Computed values

Formula; Space group; Method; Result
MgZn₂S₃; #160; LDA; computed bandgap energy 2.1 eV
BaAlAu₂Zn; #119; WC; DOS within ~0.2 eV of E_F 0.520 states/eV per atom